compound & space group & functional & remark & mixing energy relative to PbCd$_{4}$Te$_{5}$ and PbCd$_{4}$Se$_{5}$ in the Imm2 structure [meV per atom] \\
\hline
monoclinic Cd$_{4}$PbTeSe$_{4}$ & #8 & HSE06 & doubtful: it includes the strain energy of another functional's geometry & 2.48 \\